First-principles data

compound	symmetry	method	result
cubic AcAs	Fm-3m, cubic	r2SCAN shifted to the HSE06 gap+SOC	refractive index extrapolated to infinite wavelength 3.80; electronic contribution to the dielectric constant 14.4; n at 589 nm 3.17; optical absorption edge at 1 μm⁻¹ (direct transitions only) 0.43 eV; theoretical E_onset − Eg 0.15 eV; optical absorption edge at 10 μm⁻¹ (direct transitions only) 1.13 eV
monoclinic NpCu2Sr2Se5	C2/m, monoclinic	r2SCAN+rVV10 shifted to the HSE06 gap	refractive index extrapolated to infinite wavelength 2.78; electronic contribution to the dielectric constant 7.75; n at 589 nm 2.74; birefringence Δn at long wavelengths 0.300; birefringence Δn at 589 nm 0.349; optical absorption edge at 1 μm⁻¹ (direct transitions only) 1.41 eV
orthorhombic Ba3Te2Se	Immm, orthorhombic	r2SCAN+rVV10 shifted to the HSE06 gap	refractive index extrapolated to infinite wavelength 2.29; electronic contribution to the dielectric constant 5.25; n at 589 nm 2.48; birefringence Δn at long wavelengths 0.005; birefringence Δn at 589 nm 0.007; optical absorption edge at 1 μm⁻¹ (direct transitions only) 2.71 eV
AgCuFeF6	C2/c	r2SCAN+U shifted to the HSE06 gap	refractive index extrapolated to infinite wavelength 1.62; electronic contribution to the dielectric constant 2.63; n at 589 nm 1.67; birefringence Δn at long wavelengths 0.095; birefringence Δn at 589 nm 0.133; Abbe value 13
orthorhombic AgSrAsO4	Imma, orthorhombic	r2SCAN shifted to the HSE06 gap	refractive index extrapolated to infinite wavelength 1.90; electronic contribution to the dielectric constant 3.61; n at 589 nm 1.95; birefringence Δn at long wavelengths 0.026; birefringence Δn at 589 nm 0.043; Abbe value 27
TeSO4	Ima2	r2SCAN shifted to the HSE06 gap	refractive index extrapolated to infinite wavelength 2.00; electronic contribution to the dielectric constant 4.01; n at 589 nm 2.06; birefringence Δn at long wavelengths 0.219; birefringence Δn at 589 nm 0.250; Abbe value 22
AuV2O6	C2/c	r2SCAN+U shifted to the HSE06 gap	refractive index extrapolated to infinite wavelength 2.73; electronic contribution to the dielectric constant 7.46; birefringence Δn at long wavelengths 1.286; birefringence Δn at 589 nm 2.234; optical absorption edge at 1 μm⁻¹ (direct transitions only) 1.40 eV
triclinic C14H10N2O4S	P-1, triclinic	r2SCAN+rVV10 shifted to the HSE06 gap	refractive index extrapolated to infinite wavelength 1.87; electronic contribution to the dielectric constant 3.49; n at 589 nm 1.97; birefringence Δn at long wavelengths 0.406; birefringence Δn at 589 nm 0.545; Abbe value 9.0
monoclinic C6H12MnN8O2	C2/c, monoclinic	r2SCAN+rVV10 shifted to the HSE06 gap	refractive index extrapolated to infinite wavelength 1.77; electronic contribution to the dielectric constant 3.13; n at 589 nm 1.81; birefringence Δn at long wavelengths 0.468; birefringence Δn at 589 nm 0.511; optical absorption edge at 1 μm⁻¹ (direct transitions only) 2.99 eV
monoclinic BiAs3S6	P21/m, monoclinic	r2SCAN+rVV10 shifted to the HSE06 gap	refractive index extrapolated to infinite wavelength 3.50; electronic contribution to the dielectric constant 12.3; n at 589 nm 4.48; birefringence Δn at long wavelengths 0.603; birefringence Δn at 589 nm 1.547; optical absorption edge at 1 μm⁻¹ (direct transitions only) 1.69 eV
rhombohedral InSbO3	R3m, rhombohedral	r2SCAN shifted to the HSE06 gap	refractive index extrapolated to infinite wavelength 2.01; electronic contribution to the dielectric constant 4.03; n at 589 nm 2.06; birefringence Δn at long wavelengths 0.037; birefringence Δn at 589 nm 0.047; Abbe value 26
cubic MnCo5Se8	F-43m, cubic	r2SCAN shifted to the HSE06 gap	refractive index extrapolated to infinite wavelength 3.77; electronic contribution to the dielectric constant 14.2; n at 589 nm 3.66; optical absorption edge at 1 μm⁻¹ (direct transitions only) 1.74 eV; theoretical E_onset − Eg 0.66 eV; optical absorption edge at 10 μm⁻¹ (direct transitions only) 1.83 eV
monoclinic C17H15ClO2	P21, monoclinic	r2SCAN+rVV10 shifted to the HSE06 gap	refractive index extrapolated to infinite wavelength 1.93; electronic contribution to the dielectric constant 3.72; n at 589 nm 2.11; birefringence Δn at long wavelengths 0.631; birefringence Δn at 589 nm 0.973; optical absorption edge at 1 μm⁻¹ (direct transitions only) 2.76 eV
monoclinic RbSbSiS4	P21/m, monoclinic	r2SCAN+rVV10 shifted to the HSE06 gap	refractive index extrapolated to infinite wavelength 2.39; electronic contribution to the dielectric constant 5.69; n at 589 nm 2.57; birefringence Δn at long wavelengths 0.094; birefringence Δn at 589 nm 0.135; optical absorption edge at 1 μm⁻¹ (direct transitions only) 2.73 eV
triclinic C15H12Br2O3	P-1, triclinic	r2SCAN+rVV10 shifted to the HSE06 gap	refractive index extrapolated to infinite wavelength 1.84; electronic contribution to the dielectric constant 3.38; n at 589 nm 1.91; birefringence Δn at long wavelengths 0.419; birefringence Δn at 589 nm 0.500; Abbe value 15
monoclinic Cr3AgO8	C2/m, monoclinic	r2SCAN+U shifted to the HSE06 gap	refractive index extrapolated to infinite wavelength 2.41; electronic contribution to the dielectric constant 5.82; n at 589 nm 2.71; birefringence Δn at long wavelengths 0.214; birefringence Δn at 589 nm 0.398; optical absorption edge at 1 μm⁻¹ (direct transitions only) 2.43 eV
Tl2SrUS4	P2/m	r2SCAN+rVV10 shifted to the HSE06 gap	refractive index extrapolated to infinite wavelength 2.39; electronic contribution to the dielectric constant 5.72; n at 589 nm 2.52; birefringence Δn at long wavelengths 0.091; birefringence Δn at 589 nm 0.120; optical absorption edge at 1 μm⁻¹ (direct transitions only) 2.68 eV
monoclinic FeAgGe2O6	C2/c, monoclinic	r2SCAN+U shifted to the HSE06 gap	refractive index extrapolated to infinite wavelength 1.93; electronic contribution to the dielectric constant 3.74; n at 589 nm 1.98; birefringence Δn at long wavelengths 0.051; birefringence Δn at 589 nm 0.057; Abbe value 24
monoclinic CoYF6	C2, monoclinic	r2SCAN+U shifted to the HSE06 gap	refractive index extrapolated to infinite wavelength 1.53; electronic contribution to the dielectric constant 2.35; n at 589 nm 1.55; birefringence Δn at long wavelengths 0.036; birefringence Δn at 589 nm 0.040; Abbe value 37
monoclinic PuInTl2Cl8	P2/m, monoclinic	r2SCAN+rVV10 shifted to the HSE06 gap	refractive index extrapolated to infinite wavelength 1.79; electronic contribution to the dielectric constant 3.21; n at 589 nm 1.82; birefringence Δn at long wavelengths 0.104; birefringence Δn at 589 nm 0.115; Abbe value 36
monoclinic C2H8N5O3P	P21/c, monoclinic	r2SCAN+rVV10 shifted to the HSE06 gap	refractive index extrapolated to infinite wavelength 1.63; electronic contribution to the dielectric constant 2.66; n at 589 nm 1.65; birefringence Δn at long wavelengths 0.248; birefringence Δn at 589 nm 0.264; Abbe value 44
orthorhombic ReLi2Cl6	Pnnm, orthorhombic	r2SCAN shifted to the HSE06 gap	refractive index extrapolated to infinite wavelength 1.91; electronic contribution to the dielectric constant 3.64; n at 589 nm 1.97; birefringence Δn at long wavelengths 0.031; birefringence Δn at 589 nm 0.033; Abbe value 18
orthorhombic NbThN3	Cmcm, orthorhombic	r2SCAN shifted to the HSE06 gap	refractive index extrapolated to infinite wavelength 2.82; electronic contribution to the dielectric constant 7.93; n at 589 nm 3.05; birefringence Δn at long wavelengths 0.121; birefringence Δn at 589 nm 0.190; optical absorption edge at 1 μm⁻¹ (direct transitions only) 2.51 eV
trigonal Sb3SeBr4Cl3	P3m1, trigonal	r2SCAN+rVV10 shifted to the HSE06 gap	refractive index extrapolated to infinite wavelength 2.48; electronic contribution to the dielectric constant 6.16; n at 589 nm 2.72; birefringence Δn at long wavelengths 0.119; birefringence Δn at 589 nm 0.160; optical absorption edge at 1 μm⁻¹ (direct transitions only) 2.82 eV